Simulation summary

| compound | space group | system | method | result |
|---|---|---|---|---|
| benitoite-type BaO9Si3Ti | - | - | r²SCAN+D4 | elastic constant C33 225 GPa; elastic constant C44 59.4 GPa; elastic constant C66 64.0 GPa |
| Nb3Cr8Al | P3m1 | - | r2SCAN | net magnetic moment 0.01 μB per atom |
| monoclinic CaLa2O6V | P21/c | - | r²SCAN+U | computed least direct gap slope with log volume 1.40 eV; log moment slope with log volume 0.52; hydrostatic bulk modulus 144 GPa |
| tetragonal Ca2Ni4P3Zn | P-4m2 | - | r2SCAN | states at the Fermi level per eV per atom of its element (Ca 3d) 0.38; states at the Fermi level per eV per atom of its element (Ni 3d) 0.64; states at the Fermi level per eV per atom of its element (Zn 3d) 0.011; states at the Fermi level per eV per atom of its element (P 3p) 0.40 |
| orthorhombic Au2Ca | Imma | (001)-oriented surface, terminated by Ca over 2 Au | r2SCAN | outer atoms move out from slab middle (Ca) -0.35 Å |
| monoclinic Cr2Na3O6Sc | C2/m | - | r²SCAN+U | electron mass (at 5° from the normal to the bc plane) 3.4 m_e; electron mass (along b) 4.6 m_e; electron mass (at 5° from c) 7.7 m_e |
| monoclinic Bi7Cu4Ni2Sn | Pm | - | PBEsol | formation energy 0.07 eV per atom |
| tetragonal Pt2RhZn | I4/mmm | neutral point defect V(Pt), 32-atom cell | r2SCAN | density of states within about 0.4 eV of the Fermi level 0.805 states/eV per atom; spin polarisation near the Fermi level 5.24 %; largest spin moment on one atom 0.612 μB |